First-principles data

- Ga1 In1 P2 [R-3m, no. 166]: HSE conventional cell volume (hexagonal axes, 24 atoms) 556.5 Å³, volume per atom 23.19 Å³
- Na2RaFeV2O8 [C2/m]: r2SCAN+U cell volume 394.0 Å³, number of atoms in the cell 28, volume per atom 14.07 Å³